Simulation summary

crystal  case  theory  in-plane ρλ product [10⁻¹⁶ Ω m²]  ρλ along the c-axis [10⁻¹⁶ Ω m²]  strain energy [meV atom⁻¹]  mean in-plane stress (negative in compression) [GPa]
face-centered cubic Ag  -1% biaxial strain parallel to (001)  PBE+D3(BJ)  8.420  8.366  0.852  -0.730